Calculated properties

When Mg2RuGe in F-43m is calculated with r2SCAN, the width of the photon-energy range with indefinite permittivity is 0.00 eV, the chroma C* is 14, the CIELAB lightness is 73, the CIELAB a* is 3, the CIELAB yellow-blue coordinate b* is 14 and the lowest of the three principal plasma energies is 5.56 eV.
We ran r2SCAN on Na7HgCd in F222 and found that its width of the photon-energy range with indefinite permittivity is 0.00 eV, its chroma C* is 8, its CIELAB lightness is 93, its CIELAB a* is 0.00, its CIELAB yellow-blue coordinate b* is 8 and its lowest of the three principal plasma energies is 4.15 eV.
We ran r2SCAN on Sc2Fe3Si5 in P4/mnc and found that its width of the photon-energy range with indefinite permittivity is 0.00 eV, its chroma C* is 1, its CIELAB lightness is 74, its CIELAB a* is 1, its CIELAB yellow-blue coordinate b* is 0.00 and its lowest of the three principal plasma energies is 1.09 eV.
When SbAs in Fm-3m is calculated with r2SCAN+rVV10, the width of the photon-energy range with indefinite permittivity is 0.00 eV, the chroma C* is 0.00, the CIELAB lightness is 97, the CIELAB a* is 0.00, the CIELAB yellow-blue coordinate b* is 0.00 and the lowest of the three principal plasma energies is 6.79 eV.